Ba1 F7 Ga1 Mn1 (C2/c)
functional: r2SCAN+U
B/G ratio: 2.55
v_l: 4.70 km s⁻¹
v_t: 2.38 km s⁻¹
average elastic wave velocity v_m: 2.67 km s⁻¹
characteristic Debye temperature Θ: 335 K
theoretical minimum κ_L: 0.94 W/(m K)

La2 O6 Pd1 Zn1 (R3̄)
functional: MACE-MPA-0+D3(BJ) (machine-learned potential)
C44: 57.81 GPa
ν (Hill average): 0.352
longitudinal sound velocity v_l (polycrystalline): 5.565 km s⁻¹
speed of sound (shear waves, polycrystal): 2.660 km s⁻¹
Debye temperature from elastic wave velocities: 384.1 K

BaSrCo2O6 (P-6m2)
functional: DFT-HSE06
highest Co on-site moment magnitude within atom-centered spheres: 0.98 μ_B

Fe3 Te4 (R3̄)
functional: DFT-r2SCAN
magnetic moment per atom: 1.03 μB per atom

N4 Y1 Zr4(310) surface (I4/m), top layer N4 Y1 Zr4, then N4 Y1 Zr4
functional: DFT-r2SCAN
electron work function: 2.73 eV

Ca1 Si1 Sn1 Zn2 (I4̄m2)
functional: r2SCAN+SOC
heat of formation: -0.20 eV per atom

Ag(111)/Bi₂Te₃ monolayer junction
functional: r2SCAN+rVV10
unrelaxed separation energy per unit area: 0.798 J/m^2
height of the monolayer above the substrate surface: 2.63 angstrom
work function Φ of the contact: 4.54 eV
vacuum-level shift ΔE_vac upon sheet adsorption: -0.276 eV

Hf1 P1 Se1 (P4/nmm)
functional: r2SCAN+rVV10
computed electronic band gap of a single layer: 0.00 eV

Ce3 O16 Sr1 V4 (P4̄m2)
functional: DFT-HSE06
computed band gap in one spin channel: 4.32 eV

La3LuCo4Sn2 (Amm2), at 4.5 GPa
functional: BEEF-vdW
magnetic moment per atom: 0.16 μB per atom

Nb3 O1(101̄4) surface (R3̄c)
functional: DFT-r2SCAN
electron work function: 3.63 eV

quadruple perovskite HoCu₃Mn₄O₁₂
functional: r2SCAN+U
closest Mn–O contact distance: 1.92 angstrom
closest Cu–O contact distance: 1.95 angstrom
closest Ho–O contact distance: 2.51 angstrom

CsCl-type HfRh
functional: PBEsol+DMFT
largest local d moment surviving at long times in the paramagnet: 0.081 μ_B
max. d-shell μ_inst: 1.229 μ_B
mass enhancement factor: 1.071

Cu2 F1 O4 P1 (C2/c)
functional: DFT-r2SCAN
average net Bader charge per Cu atom: 1.34 e
average net Bader charge per P atom: 3.88 e
average net Bader charge per O atom: -1.46 e
average net Bader charge per F atom: -0.74 e

α-CaSiN₂, point defect Nᵢ
functional: r2SCAN with HSE06 band edges
remark: further charges may be stable
(3+/+) CTL below the CBM: 4.29 eV
(+/0) CTL above the VBM: 1.08 eV
(+/0) CTL below the CBM: 3.67 eV
(0/-) CTL above the VBM: 1.96 eV
(0/-) CTL below the CBM: 2.79 eV

In(001)/CuBSe₂(103) junction
functional: r2SCAN+rVV10
minimum interfacial distance: 2.58 angstrom
interface dipole barrier: -0.37 eV